With r2SCAN, we obtain for Ga2CaSb2O7 (R32, No. 155) a powder d of 2.25 pm/V, a largest d with pump and harmonic polarised alike of 3.26 pm/V and a Miller ratio of 0.130 pm/V.